- bismuth indate (R3c): r2SCAN highest polar longitudinal optical phonon frequency 584 1/cm
- CoSi3P3 (P2_1): r2SCAN highest polar longitudinal optical phonon frequency 521 1/cm
- CaAlSiO4(OH) (P212121): r2SCAN highest polar longitudinal optical phonon frequency 2795 1/cm
- SrV4O10 (Cm): r2SCAN+U and HSE06 highest polar longitudinal optical phonon frequency 1043 1/cm
- SrCa3Hf4O12 (Pm): r2SCAN highest polar longitudinal optical phonon frequency 798 1/cm
- Ba2B10O17 (P-1): r2SCAN highest polar longitudinal optical phonon frequency 1493 1/cm
- Ca2AgSbO6 (P2_1/m): r2SCAN highest polar longitudinal optical phonon frequency 707 1/cm
- La2MgGeO6 (R-3): r2SCAN highest polar longitudinal optical phonon frequency 692 1/cm